Simulation summary

[DFT-PBEsol] YCuO3(100) slab (#62), slab thickness = 6.2 Å: surface ionization energy = 5.96 eV
[DFT-HSE06] half-Heusler NbRuSb (F-43m), (100) surface, ending in half a plane of Ru over NbSb, from the bulk band edges: surface ionization energy = 4.41 eV